According to DFT (r2SCAN), monoclinic Bi3(Se2O5)(SeO3)3F [P21] (remark: signs depend on the cell's orientation) has a Pockels coefficient (r63) of -0.21 pm/V and a Pockels coefficient (r41) of 0.03 pm/V.
According to DFT (r2SCAN), orthorhombic RbCu2VS4 [Ama2] (remark: signs depend on the cell's orientation) has a Pockels coefficient (r33) of 1.42 pm/V, a Pockels coefficient (r42) of 1.15 pm/V, a Pockels coefficient (r23) of 1.12 pm/V, a Pockels coefficient (r51) of -0.92 pm/V and a Pockels coefficient (r13) of -0.11 pm/V.
According to DFT (r2SCAN), monoclinic strontium aluminate (SrAl2O4) [P21] (remark: signs depend on the cell's orientation) has a Pockels coefficient (r22) of 1.04 pm/V, a Pockels coefficient (r32) of 0.61 pm/V, a Pockels coefficient (r52) of -0.38 pm/V, a Pockels coefficient (r12) of 0.37 pm/V, a Pockels coefficient (r61) of -0.31 pm/V and a Pockels coefficient (r43) of 0.14 pm/V.
According to DFT (r2SCAN), cubic Ca4P6N12S [I-43m] (remark: signs depend on the cell's orientation) has a Pockels coefficient (r41) of 0.86 pm/V.
At the DFT (r2SCAN) level, orthorhombic MgZn2S3 [Imm2] (remark: signs depend on the cell's orientation) shows a Pockels coefficient (r13) of 1.37 pm/V, a Pockels coefficient (r51) of 1.21 pm/V, a Pockels coefficient (r23) of -1.19 pm/V, a Pockels coefficient (r42) of -1.13 pm/V and a Pockels coefficient (r33) of 0.04 pm/V.
At the DFT (r2SCAN) level, B2AsP [P-4m2] (remark: signs depend on the cell's orientation) shows a Pockels coefficient (r13) of 0.29 pm/V and a Pockels coefficient (r51) of 0.28 pm/V.
At the DFT (r2SCAN) level, cubic NaBaIrH6 [F-43m] (remark: signs depend on the cell's orientation) shows a Pockels coefficient (r41) of 3.52 pm/V.
At the r²SCAN and r²SCAN+rVV10 level, rhombohedral SnP2S6 [R3] (remark: signs depend on the cell's orientation) shows a Pockels coefficient (r33) of 3.17 pm/V, a Pockels coefficient (r22) of -1.83 pm/V, a Pockels coefficient (r11) of -0.11 pm/V, a Pockels coefficient (r51) of 0.05 pm/V, a Pockels coefficient (r13) of -0.05 pm/V and a Pockels coefficient (r41) of 0.02 pm/V.
According to DFT (r2SCAN), SrLaTa2O3N3 [P1] (remark: signs depend on the cell's orientation) has a Pockels coefficient (r33) of 44.8 pm/V, a Pockels coefficient (r31) of -26.7 pm/V, a Pockels coefficient (r42) of 18.7 pm/V, a Pockels coefficient (r23) of 16.8 pm/V, a Pockels coefficient (r51) of 15.0 pm/V and a Pockels coefficient (r13) of 12.3 pm/V.
According to DFT (r2SCAN), monoclinic Al10Si2O19 [Pm] (remark: signs depend on the cell's orientation) has a Pockels coefficient (r51) of 0.06 pm/V, a Pockels coefficient (r11) of 0.04 pm/V, a Pockels coefficient (r23) of -0.02 pm/V and a Pockels coefficient (r21) of 0.00 pm/V.
According to DFT (r2SCAN), rhombohedral Zn3ScAlO6 [R3m] (remark: signs depend on the cell's orientation) has a Pockels coefficient (r13) of -0.39 pm/V, a Pockels coefficient (r51) of -0.27 pm/V, a Pockels coefficient (r22) of -0.26 pm/V and a Pockels coefficient (r33) of -0.16 pm/V.
At the DFT (r2SCAN) level, Zn2MoO4(SeO3) [P21] (remark: signs depend on the cell's orientation) shows a Pockels coefficient (r32) of 2.12 pm/V, a Pockels coefficient (r43) of 1.06 pm/V, a Pockels coefficient (r52) of 0.94 pm/V, a Pockels coefficient (r41) of 0.75 pm/V, a Pockels coefficient (r12) of 0.64 pm/V and a Pockels coefficient (r63) of 0.57 pm/V.
According to DFT (r2SCAN), rhombohedral KSn4(PO4)3 [R3c] (remark: signs depend on the cell's orientation) has a Pockels coefficient (r13) of 1.48 pm/V, a Pockels coefficient (r51) of 0.95 pm/V, a Pockels coefficient (r33) of 0.18 pm/V and a Pockels coefficient (r22) of -0.07 pm/V.
According to DFT (r2SCAN), CdZnS2 [Pmc21] (remark: signs depend on the cell's orientation) has a Pockels coefficient (r33) of -2.70 pm/V, a Pockels coefficient (r23) of 1.47 pm/V, a Pockels coefficient (r42) of 1.28 pm/V, a Pockels coefficient (r51) of 1.18 pm/V and a Pockels coefficient (r13) of 1.09 pm/V.
According to DFT (r2SCAN), orthorhombic silver thioarsenate (Ag3AsS4) [Pmn21] (remark: signs depend on the cell's orientation) has a Pockels coefficient (r33) of 6.48 pm/V, a Pockels coefficient (r23) of -3.25 pm/V, a Pockels coefficient (r42) of -3.09 pm/V, a Pockels coefficient (r13) of -3.01 pm/V and a Pockels coefficient (r51) of -1.83 pm/V.
According to DFT (r2SCAN), triclinic Lu3Y5O12 [P1] (remark: signs depend on the cell's orientation) has a Pockels coefficient (r32) of 0.16 pm/V, a Pockels coefficient (r11) of -0.12 pm/V, a Pockels coefficient (r43) of 0.08 pm/V, a Pockels coefficient (r13) of -0.08 pm/V, a Pockels coefficient (r31) of 0.07 pm/V and a Pockels coefficient (r62) of 0.06 pm/V.
At the r²SCAN and r²SCAN+rVV10 level, WMo3Se2S6 [P-6m2] (remark: signs depend on the cell's orientation) shows a Pockels coefficient (r22) of 0.02 pm/V.
According to DFT (r2SCAN), NaLa2(CO3)3F [P-6m2] (remark: signs depend on the cell's orientation) has a Pockels coefficient (r22) of -4.01 pm/V.
According to DFT (r2SCAN), orthorhombic MgZn2O3 [Imm2] (remark: signs depend on the cell's orientation) has a Pockels coefficient (r42) of -2.15 pm/V, a Pockels coefficient (r51) of 2.14 pm/V, a Pockels coefficient (r23) of -2.14 pm/V, a Pockels coefficient (r13) of 1.87 pm/V and a Pockels coefficient (r33) of 0.09 pm/V.
According to DFT (r2SCAN), rhombohedral ordered Ba1.5Sr0.5MgTeO6 [R3m] (remark: signs depend on the cell's orientation) has a Pockels coefficient (r22) of 0.40 pm/V, a Pockels coefficient (r33) of -0.37 pm/V, a Pockels coefficient (r51) of 0.31 pm/V and a Pockels coefficient (r13) of 0.25 pm/V.
At the DFT (r2SCAN) level, orthorhombic Ga3Al2P3S3 [Pmm2] (remark: signs depend on the cell's orientation) shows a Pockels coefficient (r51) of 1.60 pm/V, a Pockels coefficient (r13) of 1.50 pm/V, a Pockels coefficient (r23) of -1.39 pm/V, a Pockels coefficient (r42) of -1.24 pm/V and a Pockels coefficient (r33) of 0.57 pm/V.
According to DFT (r2SCAN), triclinic SrLa5F17 [P1] (remark: signs depend on the cell's orientation) has a Pockels coefficient (r23) of -0.98 pm/V, a Pockels coefficient (r41) of 0.44 pm/V, a Pockels coefficient (r42) of -0.38 pm/V, a Pockels coefficient (r51) of -0.30 pm/V, a Pockels coefficient (r43) of 0.20 pm/V and a Pockels coefficient (r32) of -0.18 pm/V.
According to DFT (r2SCAN), BaSi2P2 [P42mc] (remark: signs depend on the cell's orientation) has a Pockels coefficient (r33) of -2.99 pm/V, a Pockels coefficient (r51) of -0.50 pm/V and a Pockels coefficient (r13) of -0.35 pm/V.
At the DFT (r2SCAN) level, PrP3O9 [C2221] (remark: signs depend on the cell's orientation) shows a Pockels coefficient (r63) of -1.04 pm/V, a Pockels coefficient (r41) of -0.49 pm/V and a Pockels coefficient (r52) of -0.31 pm/V.
At the DFT (r2SCAN) level, Sm3CuSiS7 [P63] (remark: signs depend on the cell's orientation) shows a Pockels coefficient (r33) of -1.24 pm/V, a Pockels coefficient (r13) of 0.43 pm/V, a Pockels coefficient (r51) of -0.03 pm/V and a Pockels coefficient (r41) of 0.01 pm/V.
At the r²SCAN and r²SCAN+rVV10 level, Ca4Al2(CO3)(OH)12·5H2O [P1] (remark: signs depend on the cell's orientation) shows a Pockels coefficient (r63) of -0.15 pm/V, a Pockels coefficient (r43) of 0.12 pm/V, a Pockels coefficient (r42) of 0.12 pm/V, a Pockels coefficient (r32) of -0.12 pm/V, a Pockels coefficient (r13) of -0.12 pm/V and a Pockels coefficient (r33) of 0.10 pm/V.
At the DFT (r2SCAN) level, monoclinic ZrTi2O6 [Cm] (remark: signs depend on the cell's orientation) shows a Pockels coefficient (r42) of 9.41 pm/V, a Pockels coefficient (r11) of 6.12 pm/V, a Pockels coefficient (r23) of 5.30 pm/V, a Pockels coefficient (r33) of 5.30 pm/V, a Pockels coefficient (r31) of 2.23 pm/V and a Pockels coefficient (r62) of 1.99 pm/V.
At the DFT (r2SCAN) level, trigonal BaPtTeO6 [P312] (remark: signs depend on the cell's orientation) shows a Pockels coefficient (r22) of -0.39 pm/V and a Pockels coefficient (r41) of -0.17 pm/V.
At the DFT (r2SCAN) level, cubic sodium thioarsenite (Na3AsS3) [P213] (remark: signs depend on the cell's orientation) shows a Pockels coefficient (r41) of 0.29 pm/V.